First-principles data

TiHf3O8 in #2, H_i defect
functional: DD-RSH-CAM
lattice relaxation energy for hole capture by the 0 charge state: 1.16 eV
luminescence band width at 300 K for capture of a hole by the defect with charge 0: 0.72 eV

zirconium tungsten oxide glass (Zr0.6W0.4O2.4)
functional: r²SCAN+rVV10
remark: a learned potential made the glass
mean Born effective charge of oxygen: -2.27 e
mean Born effective charge of tungsten: 5.50 e
mean Born effective charge of zirconium: 5.44 e

RhIr2Pt6 in Fmmm
functional: r2SCAN
N(EF) including spin-orbit coupling: 1.33 per eV per atom
cohesive energy with SOC: 5.39 eV per atom

BaDy2CuO5 in Pnma
functional: r²SCAN0
enthalpy of formation: -3.08 eV per atom

HfZrO4 in P21, Hf vacancy
functional: r²SCAN with HSE06 band edges
remark: further charges may be stable
charge-state transition level (-/2-) referenced to the VBM: 1.71 eV
charge-state transition level (-/2-) under the CBM: 3.99 eV
charge-state transition level (2-/3-) referenced to the VBM: 1.81 eV
charge-state transition level (2-/3-) under the CBM: 3.90 eV
charge-state transition level (3-/4-) referenced to the VBM: 1.85 eV
charge-state transition level (3-/4-) under the CBM: 3.86 eV

Bi2CaBa2 in #36, free carriers (electrons)
functional: r²SCAN + spin-orbit coupling
remark: The undoped crystal's own electrons and holes change the coefficient by 10 μV/K or more up to 10¹⁸ per cm³ at 900 K, and the second set's often at heavier doping and lower temperature too. Those values hang on the gap, and on giving electrons and holes the same relaxation time. r2SCAN usually makes a gap too narrow
absolute Seebeck coefficient S(T = 600 K) at doping level N = 1e+18 cm⁻³: -484 μV K⁻¹
absolute Seebeck coefficient S(T = 600 K) at doping level N = 1e+19 cm⁻³: -290 μV K⁻¹
absolute Seebeck coefficient S(T = 600 K) at doping level N = 1e+20 cm⁻³: -128 μV K⁻¹
absolute Seebeck coefficient S(T = 600 K) at doping level N = 1e+21 cm⁻³: -65 μV K⁻¹

Sn6Rh6Sr in #71
functional: r2SCAN
Fermi-level DOS projected onto Sr 4d orbitals (per eV per Sr atom): 0.19
Fermi-level DOS projected onto Rh 4d orbitals (per eV per Rh atom): 0.33
Fermi-level DOS projected onto Sn 5s orbitals (per eV per Sn atom): 0.021
Fermi-level DOS projected onto Sn 5p orbitals (per eV per Sn atom): 0.24

PtPd2 in #139
functional: r2SCAN
real permittivity ε′ at 633 nm: -20
Im(ε) at 633 nm: 19

CsGeBr2F in #8
functional: HSE06
theoretical minimum direct band gap: 2.60 eV
theoretical band gap with SOC: 2.55 eV

HgZnS4C4N4 in #82
functional: r2SCAN
energy above hull (E_hull): 274 meV per atom
atomisation energy per atom: 4.43 eV per atom
crystal density: 2.91 g/cc
formation enthalpy with spin-orbit coupling: 0.093 eV per atom

LaRu4Sb12 in Im-3
functional: r2SCAN
volume-normalized absorption cross section of a small nanosphere in water (400–700 nm): 7.1 μm²/μm³
volume-normalized absorption cross section of a small nanosphere in water (700–1350 nm): 1.9 μm²/μm³

thorium titanate (ThTi2O6) in #15, free carriers (electrons)
functional: HSE06 + spin-orbit coupling
absolute Seebeck coefficient S(T = 300 K) at doping level N = 1e+18 cm⁻³: -747 μV K⁻¹
absolute Seebeck coefficient S(T = 300 K) at doping level N = 1e+19 cm⁻³: -548 μV K⁻¹
absolute Seebeck coefficient S(T = 300 K) at doping level N = 1e+20 cm⁻³: -352 μV K⁻¹
absolute Seebeck coefficient S(T = 300 K) at doping level N = 1e+21 cm⁻³: -166 μV K⁻¹